DFT results

r2SCAN-L predicts that In2Ga2AlP5 (Imm2) (remark: doubtful: it includes the strain energy of another functional's geometry) has an excess enthalpy over a mechanical mixture of Imm2 Ga4AlP5 and Imm2 In4AlP5 of 11.68 meV/atom.